Computed values

| crystal | space group | case | method | result |
|---|---|---|---|---|
| orthorhombic Al₂Ca₅Ge₂N₈ | Pbcn | - | DFT-r2SCAN | energy above hull (E_hull) 0.0 meV atom⁻¹; cohesive energy 4.85 eV/atom; density ρ 3.72 g/cm3 |
| BaTi2As2O | P4/mmm | (001) surface, ending in half a plane of Ba over As | DFT-r2SCAN | E_vac − EF 1.3 eV |
| tetragonal N₄ZnZr₃ | I4/mmm | - | PBEsol+SOC | density of states within about 0.2 eV of the Fermi energy 0.238 states/eV per atom |
| LaNpCl6 | P-6 | - | r2SCAN+U | occupation n_5d per La atom 1.5; occupation n_4f per La atom 0.2; band center ε_4f − E_VBM of occupied La states -2.69 eV; occupation n_6d per Np atom 1.6; occupation n_5f per Np atom 4.2; band center ε_5f − E_VBM of occupied Np states -0.21 eV |